Calculated properties

Task: estimate the r2SCAN meta-GGA result for CuMnTe₃ [P1̄].
Answer: 5p orbital population per Te atom (occupied states) 4.5 and band center ε_5p − E_F of occupied Te states -2.95 eV

Task: estimate the r2SCAN meta-GGA result for Na3OI [Pm-3m].
Answer: principal EFG component V_zz at the Na site -3.92 ×10²¹ V/m², electric field gradient asymmetry η at the sodium nucleus 0.00, magnitude of C_Q(Na) 9.85 MHz, highest zero-field quadrupole resonance frequency of the Na nuclei 4.93 MHz, principal EFG component V_zz at the O site 0.00 ×10²¹ V/m² and principal EFG component V_zz at the I site 0.00 ×10²¹ V/m²

Task: estimate the r²SCAN with spin–orbit coupling result for conduction electrons in Be₂MgS₃ [Cc].
Answer: peak relaxation-time-normalized power factor at 300 K 5.9 ×10¹⁰ W/(m K² s), peak relaxation-time-normalized power factor at 600 K 20 ×10¹⁰ W/(m K² s) and peak relaxation-time-normalized power factor at 900 K 37 ×10¹⁰ W/(m K² s)

Task: estimate the r2SCAN meta-GGA result for AlBa₂O₆Ru [R3̄m].
Answer: phonon cut-off frequency ν_max 754 cm⁻¹, arithmetic mean of the phonon frequencies 335 cm⁻¹, Debye temperature from the mean phonon frequency 642 K, largest phonon band gap 53 cm⁻¹, zero-point energy 62.3 meV/atom and specific heat c_v at 298 K 0.393 kJ/(kg K)

Task: estimate the r²SCAN+D3(BJ) result for SbSe [Imm2].
Answer: longest center-to-vertex distance in the Sb coordination polyhedron 3.147 Å

Task: estimate the r2SCAN meta-GGA result for columbite-type MgO₆V₂ (at a temperature of 300 K).
Answer: cubic anharmonic force as a percentage of the harmonic force at classical thermal displacements 15, percentage of the inverse lifetime of heat-carrying phonons due to four-phonon collisions 5 and tunnelling contribution as a percentage of thermal conductivity 17

Q: What does r2SCAN meta-GGA give for Au₂Sn₂Sr [P4/nmm]?
A: The ρ_calc is 9.47 g cm⁻³, the energy above the convex hull of competing phases is -28 meV/atom, the atomisation energy per atom is 3.58 eV atom⁻¹ and the density of states at the Fermi level is 0.37 per eV per atom.

Q: What does r2SCAN meta-GGA give for CePtZn [Pnma]?
A: The mean atomic volume is 20.6 Å³ per atom.